1. InGeTe (R-3m): rev-vdW-DF2 depth of a free layer's highest filled level below the vacuum's 5.354 eV, net moment of a free layer 0 μB per nm², calculated excess of a free layer's least direct gap over its band gap 0.07 eV, calculated excess of a free layer's band gap over the crystal's 0.07 eV
2. Ta7S12 (C2/m): r2SCAN+rVV10 depth of a free layer's highest filled level below the vacuum's 6.04 eV, step in the vacuum level across a free layer 0.00 eV, calculated excess of a free layer's band gap over the crystal's 0.00 eV, net moment of a free layer 1.8 μB per nm², exfoliation energy 27.1 meV/Å²